Calculated properties

## CoxMg1−xCrO4 (x = 0.75) (Cmcm, no. 63), randomly substituted solid solution
r2SCAN+U results
average first-neighbour Co–O interatomic distance: 2.07 Å
average first-neighbour Mg–O interatomic distance: 2.09 Å